Computed values

DFT-PBEsol predicts that the neutral point defect Oᵢ in trigonal CsMnVCl₆ [P312] (supercell of 27 atoms) has a density of states within about 0.4 eV of the Fermi energy of 0.539 states/eV per atom, an electron spin polarization in an energy window around EF of 100 %, a net magnetic moment of the simulation cell (spin only) of 19 μ_B and a largest local spin magnetic moment μ_spin of 4.312 μ_B.